First-principles data

Within r²SCAN+U, interstitial N in BaLa8CoSi6O26 in P3 is found to have a change in total cell magnetisation on addition of one nitrogen atom of -1 μ_B.